rhombohedral intermetallic Mg2Pd4SnBi [R-3m] by DFT-r2SCAN => cell volume (hexagonal axes) 421.4 Å³, number of formula units Z 3
rhombohedral cesium yttrium sulfide CsYS2 [R-3m] by MACE-MPA-0 (machine-learned potential) => cell volume (hexagonal axes) 354.2 Å³, number of atoms in the cell 12